Computed values

KFePt3O8 [Cm, #8] by DFT (r2SCAN) -> mean electron effective mass 9.80 electron masses
Sn2TiO4 [P4_2/mbc, #135] by DFT (r2SCAN) -> mean electron effective mass 1.36 electron masses